Computed values

| compound | symmetry | case | method | remark | result |
|---|---|---|---|---|---|
| K₄P₃ (potassium phosphide) | Cmcm, #63 | - | r2SCAN+rVV10 | - | imaginary part of the interband dielectric function at 0.5 eV 0.11; imaginary part of the interband dielectric function at 0.75 eV 0.01; imaginary part of the interband dielectric function at 1 eV 0.16; imaginary part of the interband dielectric function at 1.25 eV 0.52; imaginary part of the interband dielectric function at 1.5 eV 1.7; imaginary part of the interband dielectric function at 2 eV 1.5 |
| Pb3GeO5 | P21 | Sb on Ge's site | DD-RSH-CAM | - | ε(+/-) − E_v 2.86 eV; E_c − ε(+/-) 1.09 eV |
| intermetallic Sr₂IrIn | Amm2, #38 | - | r2SCAN meta-GGA | - | elastic stiffness constant C11 62.2 GPa; elastic stiffness constant C12 29.8 GPa; elastic stiffness constant C13 21.1 GPa; elastic stiffness constant C22 57.8 GPa; elastic stiffness constant C23 27.4 GPa; elastic stiffness constant C33 60.7 GPa |
| SrTiSi2O7 | Cmcm | +1.5% uniaxial strain along [001] | r2SCAN meta-GGA | - | frequency of the lowest Γ-point optical mode (negative values denote imaginary frequencies) 73.78 1/cm; mean clamped-ion dielectric constant 3.080; n_∞ (orientational average) 1.755 |
| RbBa2P5O15 | Pc | - | HSEsol | - | formation energy per atom -2.7 eV/atom |
| La₆FeGe₂ (lanthanum iron germanide) | P-62m, #189 | - | r2SCAN meta-GGA | - | n(Ge 4s) per atom summed over filled states 1.4; centroid of the occupied Ge 4s PDOS (E_F = 0) -7.95 eV; n(Ge 4p) per atom summed over filled states 3.0; centroid of the occupied Ge 4p PDOS (E_F = 0) -1.81 eV |
| tetragonal NbPd₃(112) deposited on orthorhombic PbBr₂(001) | - | - | r2SCAN+rVV10 | this method failed a lab check: work of separation | ideal work of separation (W_sep) 0.979 J/m² |
| intermetallic CoAl₂ | Fm-3m, #225 | - | HSE06 hybrid DFT | - | formation energy per atom -0.1 eV/atom |